Simulation summary

Compound  Symmetry  Case  Method  Remark  Result
C8H10O5  P21  -  r2SCAN+rVV10  -  E above hull 297 meV atom⁻¹; E_coh per atom 4.72 eV per atom; density ρ 1.63 g/cc
Pm-3m Sr3SnO(110) on R3m BaTiO3(11-20)  -  -  r2SCAN+rVV10  this method failed a lab check: work of separation  ideal work of separation 1.18 J/m²
ScAuO2  R-3m  -  DFT-HSE06  -  magnetic moment 0.00 Bohr magnetons per atom
CrSrF6  R-3m  -  DFT-r2SCAN  -  magnetic moment 0.25 Bohr magnetons per atom
Cu2Y2Li  P4/mbm  under an applied pressure of 8 GPa  DFT-r2SCAN  doubtful  density of states N(E) averaged over approximately EF ± 0.2 eV 0.701 states/eV per atom
Fe4Ni5  I4/mmm  -  PBEsol+DMFT at 600 K with a fixed double counting, paramagnetic  -  energy gap from paramagnetic DMFT 0.0 eV; max. local √⟨m_z²⟩ (DMFT) 2.61 μB; DMFT long-time local moment along one axis in the paramagnetic state, maximum over sites 2.26 μB
Ni12CrSi3  P4/mmm  -  DFT-r2SCAN  -  elastic constant C11 324 GPa; elastic constant C12 182 GPa; elastic constant C13 183 GPa; elastic constant C33 322 GPa; elastic constant C44 147 GPa; elastic constant C66 145 GPa
LaMgAuP2  P3m1  at 300 K  DFT-r2SCAN  -  lattice thermal conductivity along the a axis within a single 100 nm grain 1.4 W/mK; b-axis lattice thermal conductivity of a single 100 nm grain 1.4 W/mK; lattice thermal conductivity κL of an individual 100 nm crystallite along the c axis 0.59 W/mK
Ag3SbS4(010)  Pmn21  terminated by 2 S over 2 Ag, from the bulk band edges  DFT-HSE06  -  surface ionization potential (IP) 6.21 eV
CePb2CsCl8  P2/m  -  r2SCAN+U  -  shortest Ce–Cl bond length 2.76 Å; shortest Pb–Cl bond length 2.84 Å; shortest Cs–Cl bond length 3.34 Å
Rh3GaNa4S8  R-3m  -  DFT-HSE06  -  calculated band gap in the presence of spin-orbit coupling 2.13 eV
AgSc6Te2  P-62m  -  DFT-r2SCAN  -  Sc 3d partial density of states at the Fermi level per eV per Sc atom 1.18; Ag 4d partial density of states at the Fermi level per eV per Ag atom 0.060; Te 5s partial density of states at the Fermi level per eV per Te atom 0.003; Te 5p partial density of states at the Fermi level per eV per Te atom 0.043